Computed values

Au2 Fe1 Pt1 [P4mm, tetragonal] | r²SCAN | total magnetization 3.6 μB per formula unit
Ti5Ga2C3 [R-3m] | r²SCAN | magnetic moment per formula unit 0.00 μB
Te2S [C2] | r2SCAN+rVV10 | net magnetic moment 0.00 μB per formula unit
B1 Br1 Eu2 S3 [P2_1/m, monoclinic] | r2SCAN+rVV10 | net moment 14.0 μB/formula unit
Mn4 Os1 Si1 [P2/m, monoclinic] | HSE (remark: another spin order may be lower) | magnetic moment 14.79 μB per formula unit
Ga1 S3 Sc1 [Cmc2_1, orthorhombic] | r2SCAN+rVV10 | total magnetic moment 0.00 μB/formula unit
NiIBr [R3m] | rev-vdW-DF2 (remark: another spin order may be lower) | total magnetization per formula unit 2.00 Bohr magnetons
Ni3AgCu4 [Pmm2] | DFT-LDA | magnetic moment 0.00 μB per formula unit
CrS [P63/mmc] | LDA (VWN) (remark: not the ground state) | total spin moment 3.49 μB/formula unit
Mo3 Ni2 V3 [R32, rhombohedral] | GGA-PBEsol | total magnetic moment 0.31 μB per formula unit
NaCl-type ScS | r2SCAN+rVV10 | magnetic moment per formula unit 0.00 μB
Ba1 O2 Pt1 [Cmcm, orthorhombic] | HSE | total spin moment per formula unit 0.00 μB
Ni2 P2 Sm1 [Fmmm, orthorhombic] | GGA-PBEsol | total magnetization per formula unit 0.00 Bohr magnetons
PbPdPtO6 [R3] | r2SCAN+rVV10 | total spin moment 0.00 μB per formula unit
NaPt3B [P6/mmm] | r²SCAN | total magnetization per formula unit 0.00 Bohr magnetons
I1 Pr3 Ru3 [R-3m, rhombohedral] | GGA-PBEsol (remark: 4f moments left out) | magnetic moment per formula unit 0.00 μB